First-principles data

According to r2SCAN+rVV10, Pb4 Se2 Ta1 in P3m1, No. 156 has a volume of 26.8 Å³/atom.
According to r2SCAN, without spin-orbit coupling, averaged at 300 K, Ca1 Li1 Sb1 in P-62m, No. 189 has an average effective mass of holes of 0.38 mₑ.